vdW-DF-cx predicts that CsCl-type MoTa has a volume of the conventional unit cell of 32.90 Å³ and a number of atoms in the cell of 2.

MACE-MPA-0 (machine-learned potential) predicts that Sn2ZrTiO6 (space group P4/mmm) has a volume of the conventional unit cell (10 atoms) of 136.2 Å³.

HSE predicts that TiSi2O6 (space group P43212) has a volume of the conventional unit cell (Z = 4) of 555.5 Å³.

HSE gives Al₂CaTe₄ (space group #97) a volume of the conventional unit cell of 443.2 Å³ and a number of formula units Z of 2.